Within PW91, GaAuTe₂ in R3m is found to have a conventional cell volume (hexagonal axes) of 380.9 Å³ and a number of atoms in the cell of 12. Within r2SCAN meta-GGA, GaFe₂Zr₆ in Immm is found to have a conventional cell volume of 716.8 Å³, a number of formula units Z of 4 and a volume per atom of 19.91 Å³. Within r2SCAN+SOC, Al₃AgHg₄ in P4/mmm is found to have a unit cell volume (Z = 1) of 156.3 Å³ and a volume per atom of 19.53 Å³. YTe₅ in P4/nmm was studied in r2SCAN+rVV10, where its volume of the unit cell equals 374.6 Å³, its number of atoms in the cell equals 12 and its volume per atom equals 31.22 Å³. W₇Ti in Im3̄m was studied in EAM (force field), where its unit-cell volume equals 256.6 Å³, its number of atoms in the cell equals 16 and its volume per atom equals 16.04 Å³. Within vdW-DF2, CuNiSr₂ in P6₃/mmc is found to have a cell volume V of 253.5 Å³ and a number of formula units Z of 2. Within r2SCAN meta-GGA, Ru₂Ta in P3̄m1 is found to have a volume of the conventional unit cell of 45.18 Å³ and a number of atoms in the cell of 3. Within r2SCAN+D3(BJ), half-Heusler ZnLiAs in F4̄3m is found to have a cell volume (12 atoms) of 201.4 Å³ and a volume per atom of 16.78 Å³. Hf₂Ti₃C₂N₃ in R3m was studied in PET-OMat-S (machine-learned potential), where its conventional cell volume (hexagonal axes) equals 323.4 Å³ and its number of atoms in the cell equals 30. Within r2SCAN meta-GGA, Ga₇Ni₃ in Im3̄m is found to have a unit cell volume of 585.2 Å³, a number of formula units Z of 4 and a volume per atom of 14.63 Å³. NpTlKCl₆ in P3̄1c was studied in r2SCAN+rVV10, where its unit cell volume equals 599.8 Å³ and its number of atoms in the cell equals 18. RuCoGeSi in Pmn2₁ was studied in MACE-MPA-0 (machine-learned potential), where its volume of the conventional unit cell equals 108.9 Å³ and its number of atoms in the cell equals 8. Within RPBE, ordered Mg₀.₅Cd₀.₅O in P4/mmm is found to have a volume of the unit cell (4 atoms) of 49.76 Å³. Within r2SCAN meta-GGA, Hf₂ZnMgO₆ in R3 is found to have a unit cell volume (hexagonal axes) of 340.7 Å³ and a number of atoms in the cell of 30. Pd₃PAs in Pmm2 was studied in PET-OMAD-S (machine-learned potential), where its unit cell volume (5 atoms) equals 88.43 Å³. Within r2SCAN+rVV10, NbSeS2 in P-1 is found to have a cell volume of 321.9 Å³, a number of atoms in the cell of 16 and a volume per atom of 20.12 Å³. orthorhombic tridymite (SiO₂) in C222₁ was studied in Tersoff (force field), where its unit cell volume (24 atoms) equals 377.0 Å³ and its volume per atom equals 15.71 Å³. Within r2SCAN+rVV10, ScAgSe₂ in I4₁md is found to have a unit-cell volume of 350.9 Å³ and a number of atoms in the cell of 16. Cu₂GeSe₃ in Cmc2₁ was studied in HSE06 hybrid DFT, where its cell volume V equals 525.4 Å³ and its number of formula units Z equals 4. Mg₂Ca₂SiGe₅ in Pm was studied in r2SCAN meta-GGA, where its volume of the conventional unit cell equals 239.7 Å³, its number of formula units Z equals 1 and its volume per atom equals 23.97 Å³. Within MACE-MPA-0 (machine-learned potential), CdZnGeSiO₆ in R3 is found to have a unit cell volume (hexagonal axes) of 320.6 Å³ and a number of atoms in the cell of 30. Ga₃In₃Y₂P₈ in P3m1 was studied in DFT (PBEsol), where its unit cell volume equals 391.2 Å³ and its number of atoms in the cell equals 16. MgBi₂O₆ in P3̄1m was studied in r2SCAN+rVV10, where its volume of the unit cell equals 114.3 Å³, its number of formula units Z equals 1 and its volume per atom equals 12.70 Å³. SnPd₂Ca in R3̄m was studied in PET-MAD-S 1.6 (machine-learned potential), where its cell volume (hexagonal axes) equals 258.3 Å³ and its number of formula units Z equals 3.